orthorhombic AlCuLa2 (space group Imm2) by DFT-r2SCAN → unscreened plasma frequency 3.95 eV, Fermi-surface rms average of vF 4.29 ×10⁵ m/s, resistivity–mean free path product (ρλ) 14.8 ×10⁻¹⁶ Ω m², plasma frequency along the direction where it is lowest 3.51 eV, maximum Drude plasma frequency 4.45 eV, product of resistivity and electron mean free path along the most favourable axis 12.2 ×10⁻¹⁶ Ω m²
tetragonal Ru5Zr2ScB2 (space group P4/mbm) by DFT-r2SCAN → unscreened plasma frequency 3.07 eV, Fermi-surface rms average of vF 2.80 ×10⁵ m/s, resistivity–mean free path product (ρλ) 16.5 ×10⁻¹⁶ Ω m², plasma frequency along the direction where it is lowest 2.54 eV, maximum Drude plasma frequency 3.92 eV, product of resistivity and electron mean free path along the most favourable axis 11.0 ×10⁻¹⁶ Ω m²
tetragonal SnAuV2 (space group I4/mmm) by DFT-r2SCAN → unscreened plasma frequency 3.60 eV, Fermi-surface rms average of vF 4.37 ×10⁵ m/s, resistivity–mean free path product (ρλ) 18.3 ×10⁻¹⁶ Ω m², plasma frequency along the direction where it is lowest 3.57 eV, maximum Drude plasma frequency 3.62 eV, product of resistivity and electron mean free path along the most favourable axis 14.6 ×10⁻¹⁶ Ω m²
tetragonal In4Ag4Ca (space group I4/m) by DFT-r2SCAN → unscreened plasma frequency 5.15 eV, Fermi-surface rms average of vF 8.68 ×10⁵ m/s, resistivity–mean free path product (ρλ) 16.8 ×10⁻¹⁶ Ω m², plasma frequency along the direction where it is lowest 4.56 eV, maximum Drude plasma frequency 6.17 eV, product of resistivity and electron mean free path along the most favourable axis 11.8 ×10⁻¹⁶ Ω m²
monoclinic Ag3TeSe2 (space group P21/m) by r2SCAN+rVV10 → unscreened plasma frequency 2.47 eV, Fermi-surface rms average of vF 3.93 ×10⁵ m/s, resistivity–mean free path product (ρλ) 33.1 ×10⁻¹⁶ Ω m², plasma frequency along the direction where it is lowest 1.37 eV, maximum Drude plasma frequency 3.61 eV, product of resistivity and electron mean free path along the most favourable axis 15.9 ×10⁻¹⁶ Ω m²
Sc2Ni4AlSi3 (space group P-4m2) by DFT-r2SCAN → unscreened plasma frequency 4.68 eV, Fermi-surface rms average of vF 4.59 ×10⁵ m/s, resistivity–mean free path product (ρλ) 10.7 ×10⁻¹⁶ Ω m², plasma frequency along the direction where it is lowest 3.98 eV, maximum Drude plasma frequency 4.99 eV, product of resistivity and electron mean free path along the most favourable axis 9.19 ×10⁻¹⁶ Ω m²
orthorhombic In8Ag2Cu3 (space group Cmmm) by DFT-r2SCAN → unscreened plasma frequency 6.61 eV, Fermi-surface rms average of vF 10.4 ×10⁵ m/s, resistivity–mean free path product (ρλ) 12.5 ×10⁻¹⁶ Ω m², plasma frequency along the direction where it is lowest 6.22 eV, maximum Drude plasma frequency 6.85 eV, product of resistivity and electron mean free path along the most favourable axis 12.1 ×10⁻¹⁶ Ω m²
monoclinic Ga3Rh2Sr2 (space group C2/m) by DFT-r2SCAN → unscreened plasma frequency 3.34 eV, Fermi-surface rms average of vF 4.90 ×10⁵ m/s, resistivity–mean free path product (ρλ) 23.1 ×10⁻¹⁶ Ω m², plasma frequency along the direction where it is lowest 2.75 eV, maximum Drude plasma frequency 4.05 eV, product of resistivity and electron mean free path along the most favourable axis 17.2 ×10⁻¹⁶ Ω m²
hexagonal GaCuHf4C2 (space group P-6m2) by DFT-r2SCAN → unscreened plasma frequency 3.67 eV, Fermi-surface rms average of vF 3.94 ×10⁵ m/s, resistivity–mean free path product (ρλ) 16.2 ×10⁻¹⁶ Ω m², plasma frequency along the direction where it is lowest 2.29 eV, maximum Drude plasma frequency 4.19 eV, product of resistivity and electron mean free path along the most favourable axis 12.6 ×10⁻¹⁶ Ω m²
orthorhombic Sn4Ca (space group Cmcm) by DFT-r2SCAN → unscreened plasma frequency 5.80 eV, Fermi-surface rms average of vF 8.70 ×10⁵ m/s, resistivity–mean free path product (ρλ) 13.6 ×10⁻¹⁶ Ω m², plasma frequency along the direction where it is lowest 5.04 eV, maximum Drude plasma frequency 6.51 eV, product of resistivity and electron mean free path along the most favourable axis 11.3 ×10⁻¹⁶ Ω m²
monoclinic SnCr5Se8 (space group Cm) by DFT-r2SCAN → unscreened plasma frequency 0.97 eV, Fermi-surface rms average of vF 1.78 ×10⁵ m/s, resistivity–mean free path product (ρλ) 104 ×10⁻¹⁶ Ω m², plasma frequency along the direction where it is lowest 0.41 eV, maximum Drude plasma frequency 1.49 eV, product of resistivity and electron mean free path along the most favourable axis 46.9 ×10⁻¹⁶ Ω m²
ScCu5 (space group P6/mmm) by DFT-r2SCAN → unscreened plasma frequency 5.63 eV, Fermi-surface rms average of vF 5.72 ×10⁵ m/s, resistivity–mean free path product (ρλ) 9.70 ×10⁻¹⁶ Ω m², plasma frequency along the direction where it is lowest 4.55 eV, maximum Drude plasma frequency 7.33 eV, product of resistivity and electron mean free path along the most favourable axis 6.27 ×10⁻¹⁶ Ω m²
cubic SnNi6Sc12 (space group Im-3) by DFT-r2SCAN → unscreened plasma frequency 1.74 eV, Fermi-surface rms average of vF 1.45 ×10⁵ m/s, resistivity–mean free path product (ρλ) 27.6 ×10⁻¹⁶ Ω m², current spin polarization 14 %
orthorhombic Au2IrBa6 (space group Pnnm) by DFT-r2SCAN → unscreened plasma frequency 1.87 eV, Fermi-surface rms average of vF 3.41 ×10⁵ m/s, resistivity–mean free path product (ρλ) 51.6 ×10⁻¹⁶ Ω m², plasma frequency along the direction where it is lowest 1.74 eV, maximum Drude plasma frequency 2.01 eV, product of resistivity and electron mean free path along the most favourable axis 47.2 ×10⁻¹⁶ Ω m²
monoclinic Am3Mn4LaO12 (space group Pm) by r2SCAN+U → unscreened plasma frequency 0.35 eV, Fermi-surface rms average of vF 1.10 ×10⁵ m/s, resistivity–mean free path product (ρλ) 499 ×10⁻¹⁶ Ω m², plasma frequency along the direction where it is lowest 0.23 eV, maximum Drude plasma frequency 0.51 eV, product of resistivity and electron mean free path along the most favourable axis 280 ×10⁻¹⁶ Ω m²
monoclinic Ag4Mg7Ca3 (space group C2/m) by DFT-r2SCAN → unscreened plasma frequency 4.70 eV, Fermi-surface rms average of vF 6.46 ×10⁵ m/s, resistivity–mean free path product (ρλ) 15.6 ×10⁻¹⁶ Ω m², plasma frequency along the direction where it is lowest 3.81 eV, maximum Drude plasma frequency 5.57 eV, product of resistivity and electron mean free path along the most favourable axis 11.7 ×10⁻¹⁶ Ω m²
orthorhombic GaPd14Ni (space group Amm2) by DFT-r2SCAN → unscreened plasma frequency 3.87 eV, Fermi-surface rms average of vF 2.81 ×10⁵ m/s, resistivity–mean free path product (ρλ) 11.5 ×10⁻¹⁶ Ω m², plasma frequency along the direction where it is lowest 3.03 eV, maximum Drude plasma frequency 4.55 eV, product of resistivity and electron mean free path along the most favourable axis 8.33 ×10⁻¹⁶ Ω m²
rhombohedral HfScPSe (space group R3m) by DFT-r2SCAN → unscreened plasma frequency 1.93 eV, Fermi-surface rms average of vF 3.78 ×10⁵ m/s, resistivity–mean free path product (ρλ) 54.8 ×10⁻¹⁶ Ω m², plasma frequency along the direction where it is lowest 1.31 eV, maximum Drude plasma frequency 2.17 eV, product of resistivity and electron mean free path along the most favourable axis 43.9 ×10⁻¹⁶ Ω m²
Ta2Nb5Pd2 (space group P-1) by DFT-r2SCAN → unscreened plasma frequency 4.12 eV, Fermi-surface rms average of vF 3.47 ×10⁵ m/s, resistivity–mean free path product (ρλ) 11.0 ×10⁻¹⁶ Ω m², plasma frequency along the direction where it is lowest 3.80 eV, maximum Drude plasma frequency 4.44 eV, product of resistivity and electron mean free path along the most favourable axis 9.53 ×10⁻¹⁶ Ω m²
tetragonal RuCo3Sr2Ge4 (space group P-4m2) by DFT-r2SCAN → unscreened plasma frequency 2.56 eV, Fermi-surface rms average of vF 3.56 ×10⁵ m/s, resistivity–mean free path product (ρλ) 28.8 ×10⁻¹⁶ Ω m², plasma frequency along the direction where it is lowest 2.45 eV, maximum Drude plasma frequency 2.78 eV, product of resistivity and electron mean free path along the most favourable axis 27.2 ×10⁻¹⁶ Ω m²
tetragonal Ga3La5 (space group P4/ncc) by DFT-r2SCAN → unscreened plasma frequency 1.45 eV, Fermi-surface rms average of vF 1.76 ×10⁵ m/s, resistivity–mean free path product (ρλ) 45.5 ×10⁻¹⁶ Ω m², plasma frequency along the direction where it is lowest 1.38 eV, maximum Drude plasma frequency 1.48 eV, product of resistivity and electron mean free path along the most favourable axis 44.2 ×10⁻¹⁶ Ω m²
monoclinic Bi2AuPtBa (space group P21/m) by r2SCAN+rVV10 → unscreened plasma frequency 3.46 eV, Fermi-surface rms average of vF 6.39 ×10⁵ m/s, resistivity–mean free path product (ρλ) 27.6 ×10⁻¹⁶ Ω m², plasma frequency along the direction where it is lowest 2.50 eV, maximum Drude plasma frequency 4.09 eV, product of resistivity and electron mean free path along the most favourable axis 20.3 ×10⁻¹⁶ Ω m²
tetragonal In2RuLaBa (space group P4/mmm) by DFT-r2SCAN → unscreened plasma frequency 3.58 eV, Fermi-surface rms average of vF 4.42 ×10⁵ m/s, resistivity–mean free path product (ρλ) 18.9 ×10⁻¹⁶ Ω m², plasma frequency along the direction where it is lowest 3.14 eV, maximum Drude plasma frequency 4.32 eV, product of resistivity and electron mean free path along the most favourable axis 14.5 ×10⁻¹⁶ Ω m²
LaCuGa6 (space group P4/mmm) by DFT-r2SCAN → unscreened plasma frequency 4.46 eV, Fermi-surface rms average of vF 8.27 ×10⁵ m/s, resistivity–mean free path product (ρλ) 21.8 ×10⁻¹⁶ Ω m², plasma frequency along the direction where it is lowest 3.40 eV, maximum Drude plasma frequency 4.91 eV, product of resistivity and electron mean free path along the most favourable axis 18.5 ×10⁻¹⁶ Ω m²
La3ScIn2 (space group Ibam) by DFT-r2SCAN → unscreened plasma frequency 2.02 eV, Fermi-surface rms average of vF 2.98 ×10⁵ m/s, resistivity–mean free path product (ρλ) 39.7 ×10⁻¹⁶ Ω m², plasma frequency along the direction where it is lowest 1.45 eV, maximum Drude plasma frequency 2.34 eV, product of resistivity and electron mean free path along the most favourable axis 29.9 ×10⁻¹⁶ Ω m²
rhombohedral La2AsS (space group R-3m) by r2SCAN+rVV10 → unscreened plasma frequency 4.16 eV, Fermi-surface rms average of vF 7.12 ×10⁵ m/s, resistivity–mean free path product (ρλ) 20.8 ×10⁻¹⁶ Ω m², plasma frequency along the direction where it is lowest 3.95 eV, maximum Drude plasma frequency 4.56 eV, product of resistivity and electron mean free path along the most favourable axis 17.6 ×10⁻¹⁶ Ω m²
rhombohedral AlZn2Pd4Ca (space group R-3m) by DFT-r2SCAN → unscreened plasma frequency 5.89 eV, Fermi-surface rms average of vF 7.44 ×10⁵ m/s, resistivity–mean free path product (ρλ) 11.3 ×10⁻¹⁶ Ω m², plasma frequency along the direction where it is lowest 4.82 eV, maximum Drude plasma frequency 6.36 eV, product of resistivity and electron mean free path along the most favourable axis 9.58 ×10⁻¹⁶ Ω m²
Sc2HfNiIr2Al3 (space group Amm2) by DFT-r2SCAN → unscreened plasma frequency 4.15 eV, Fermi-surface rms average of vF 4.33 ×10⁵ m/s, resistivity–mean free path product (ρλ) 13.9 ×10⁻¹⁶ Ω m², plasma frequency along the direction where it is lowest 2.48 eV, maximum Drude plasma frequency 5.97 eV, product of resistivity and electron mean free path along the most favourable axis 7.60 ×10⁻¹⁶ Ω m²
MnCuAu6 (space group C2/m) by DFT-r2SCAN → unscreened plasma frequency 5.71 eV, Fermi-surface rms average of vF 8.20 ×10⁵ m/s, resistivity–mean free path product (ρλ) 13.1 ×10⁻¹⁶ Ω m², plasma frequency along the direction where it is lowest 4.96 eV, maximum Drude plasma frequency 6.47 eV, product of resistivity and electron mean free path along the most favourable axis 10.6 ×10⁻¹⁶ Ω m²
Hf6RhZn5 (space group Immm) by DFT-r2SCAN → unscreened plasma frequency 2.26 eV, Fermi-surface rms average of vF 2.70 ×10⁵ m/s, resistivity–mean free path product (ρλ) 27.8 ×10⁻¹⁶ Ω m², plasma frequency along the direction where it is lowest 2.12 eV, maximum Drude plasma frequency 2.44 eV, product of resistivity and electron mean free path along the most favourable axis 23.5 ×10⁻¹⁶ Ω m²
monoclinic HfPu2Li3Se6 (space group C2/m) by DFT-r2SCAN → unscreened plasma frequency 0.77 eV, Fermi-surface rms average of vF 1.00 ×10⁵ m/s, resistivity–mean free path product (ρλ) 97.4 ×10⁻¹⁶ Ω m², plasma frequency along the direction where it is lowest 0.38 eV, maximum Drude plasma frequency 1.11 eV, product of resistivity and electron mean free path along the most favourable axis 46.8 ×10⁻¹⁶ Ω m²
hexagonal Pt6Pd2LaCaB2 (space group P6/mmm) by DFT-r2SCAN → unscreened plasma frequency 3.64 eV, Fermi-surface rms average of vF 5.85 ×10⁵ m/s, resistivity–mean free path product (ρλ) 22.9 ×10⁻¹⁶ Ω m², plasma frequency along the direction where it is lowest 3.10 eV, maximum Drude plasma frequency 4.53 eV, product of resistivity and electron mean free path along the most favourable axis 15.3 ×10⁻¹⁶ Ω m²